Simulation summary

## La2MgAl7 (P-4m2)
r2SCAN results
lanthanum 5d density of states at the Fermi energy per eV per lanthanum atom: 0.99
lanthanum 4f density of states at the Fermi energy per eV per lanthanum atom: 0.20
aluminum 3p density of states at the Fermi energy per eV per aluminum atom: 0.29

## K2RbGeF8 (P2/m)
r2SCAN results
electron effective mass along [100]: 12 m0